Computed values

## Ga<sub>4</sub>PtNi<sub>3</sub>Y<sub>2</sub> (space group P-4m2)
DFT-r2SCAN results
gallium 4s occupation number per atom: 1.2
DOS-weighted average of E − E<sub>F</sub> over occupied Ga 4s states: -6.88 eV
gallium 4p occupation number per atom: 2.4
DOS-weighted average of E − E<sub>F</sub> over occupied Ga 4p states: -3.10 eV

## Pb<sub>2</sub>Ti<sub>6</sub>O (space group P-3m1), (10-11) surface plane, terminated by half a plane of Pb, with 2 Ti beneath
DFT-r2SCAN results
workfunction: 4.11 eV

## ZnIrGe<sub>2</sub> (space group Cmcm)
DFT-r2SCAN results
DOS(E<sub>F</sub>): 0.31 per eV per atom

## Pt<sub>3</sub>Co (space group P4/mmm)
PBEsol+DMFT results
maximum PM-phase persistent d-shell moment: 1.303 Bohr magnetons
largest instantaneous d-shell moment m<sub>inst</sub>: 1.791 Bohr magnetons
mass enhancement m*/m: 2.223

## CHKN<sub>4</sub>O (space group P2<sub>1</sub>/c)
r2SCAN+rVV10 results
energy above the ground-state hull: 212 meV atom⁻¹
atomization energy per atom: 4.58 eV per atom
theoretical density: 2.10 g/cm^3

## C<sub>16</sub>H<sub>20</sub>CoN<sub>14</sub>S<sub>2</sub> (space group P-1)
r2SCAN+rVV10 results
elastic stiffness constant C<sub>44</sub>: 11.1 GPa
elastic stiffness constant C<sub>55</sub>: 11.0 GPa
elastic stiffness constant C<sub>66</sub>: 7.6 GPa
elastic stiffness constant C<sub>14</sub>: 0.9 GPa
elastic stiffness constant C<sub>15</sub>: 2.0 GPa
elastic stiffness constant C<sub>16</sub>: -3.0 GPa

## Rh<sub>2</sub>SrB<sub>2</sub> (space group Fddd), positive charge carriers (holes)
HSE06 + SOC results
Seebeck coefficient at 600 K and a carrier concentration of 1e+18 cm⁻³: 14 μV/K
Seebeck coefficient at 600 K and a carrier concentration of 1e+19 cm⁻³: 14 μV/K
Seebeck coefficient at 600 K and a carrier concentration of 1e+20 cm⁻³: 16 μV/K
Seebeck coefficient at 600 K and a carrier concentration of 1e+21 cm⁻³: 34 μV/K

## Al<sub>4</sub>Co<sub>8</sub>Fe<sub>3</sub>Zr (space group I4/mmm), (102) surface plane
DFT-r2SCAN results
workfunction: 4.54 eV

## ordered AlSb<sub>0.5</sub>As<sub>0.5</sub> (space group P-4m2), inner-shell 3d5/2 electrons of As atoms
DFT-HSE06 results
binding energy with respect to the top of the valence band: 39.98 eV

## Ba2RuInO6 (space group Fm-3m), +0.5% biaxial strain in the (111) plane
SevenNet-0 (machine-learned potential) results
remark: not the ground state
frequency of the lowest Γ-point optical mode (negative values denote imaginary frequencies): -51.23 cm-1

## Bi<sub>2</sub>Pb<sub>2</sub>Se<sub>5</sub> (space group P-3m1), positive charge carriers (holes)
HSE06 + SOC results
Seebeck coefficient at 900 K and a carrier concentration of 1e+19 cm⁻³: 254 μV/K
Seebeck coefficient at 900 K and a carrier concentration of 1e+20 cm⁻³: 293 μV/K
Seebeck coefficient at 900 K and a carrier concentration of 1e+21 cm⁻³: 119 μV/K

## ZnCu<sub>2</sub>SiSeS<sub>3</sub> (space group Cm), (110) surface plane, terminated by half a plane of Zn, with Se beneath, from the bulk band edges
DFT-r2SCAN results
surface ionization energy: 4.92 eV

## Hf5C4N (space group Immm), dilute O solute on N's site
DFT-r2SCAN results
remark: with a chemical potential of -3.81 eV for the replaced atom
solution enthalpy referenced to the pure solute element: -5.66 eV

## amorphous Al<sub>2</sub>HfO<sub>5</sub>, substitutional zirconium on the aluminum site, mean over sites
DFT-HSE06 results
remark: this method missed its lab check; a learned potential made the glass; only 3 of 6 sites gave a value
vertical trap level above the valence band edge for q = +1 → 0: 5.95 eV
vertical trap depth below the conduction band edge for q = +1 → 0: -0.16 eV

## V<sub>2</sub>TaSe<sub>6</sub> (space group C2/m)
r2SCAN+rVV10 results
total spin mag. moment incl. SO coupling: 2.92 μB per formula unit

## ordered YPt<sub>2</sub>In<sub>0.5</sub>Ga<sub>1.5</sub> (space group P-4m2)
DFT-r2SCAN results
yttrium 4d occupation number per atom: 1.9
DOS-weighted average of E − E<sub>F</sub> over occupied Y 4d states: -2.83 eV
platinum 5d occupation number per atom: 9.0
DOS-weighted average of E − E<sub>F</sub> over occupied Pt 5d states: -3.73 eV
indium 5s occupation number per atom: 1.0
DOS-weighted average of E − E<sub>F</sub> over occupied In 5s states: -6.41 eV

## Mg<sub>5</sub>SrP<sub>4</sub> (space group P-3m1), (10-10) surface plane, terminated by half a plane of Mg<sub>2</sub>P<sub>2</sub>, with half a plane of Mg<sub>2</sub>P<sub>2</sub> and SrMg beneath, from the bulk band edges
DFT-r2SCAN results
surface ionization energy: 5.21 eV

## Cu(001) on Zr-ended SrZrO3(010) (orthorhombic perovskite structure)
r2SCAN+rVV10 with HSE06 band edges results
Schottky barrier height for electrons: 1.81 eV

## alpha-zinc orthosilicate
DFT-r2SCAN results
net magnetization: 0.00 Bohr magnetons per atom

## C<sub>13</sub>H<sub>9</sub>ClOS (space group P2<sub>1</sub>)
r2SCAN+rVV10 results
EFG tensor eigenvalue V<sub>zz</sub> for O: -16.8 ×10²¹ V/m²
EFG asymmetry parameter η at the O site: 0.05
O NQCC (absolute value): 10.4 MHz
highest-frequency O NQR line: 3.12 MHz
EFG tensor eigenvalue V<sub>zz</sub> for S: 15.5 ×10²¹ V/m²
EFG asymmetry parameter η at the S site: 0.31

## AlCuNi (space group Cmcm)
DFT-r2SCAN results
N_3d(E<sub>F</sub>) of Ni in states/(eV·Ni atom): 0.28
N_3d(E<sub>F</sub>) of Cu in states/(eV·Cu atom): 0.077
N_3p(E<sub>F</sub>) of Al in states/(eV·Al atom): 0.23

## Ba3SrAu2O (space group Cmme)
optB88-vdW results
theoretical electronic band gap: 0.00 eV

## CsSnBO3 (space group P213)
DFT-r2SCAN results
O NQCC (absolute value): 3.60 MHz
highest-frequency O NQR line: 1.05 MHz

## CrAuSe<sub>4</sub> (space group P2/m)
DFT-r2SCAN results
B/G: 1.43
P-wave velocity V<sub>P</sub>: 3.49 km/s
shear sound velocity: 2.10 km/s
mean sound velocity v<sub>m</sub>: 2.33 km/s
characteristic Debye temperature Θ: 245 K
minimum phonon thermal conductivity: 0.53 W/(m·K)